With r²SCAN+rVV10, we obtain for Bi3EuO4Cl3 (space group I4mm) a site moments (Eu) of 6.48 μB.

Calculations on intermetallic Ba3Zn2 (space group P4/mmm) with r2SCAN yield a nearest neighbours (Ba–Zn) of 3.48 Å and a nearest neighbours (Ba–Ba) of 3.96 Å.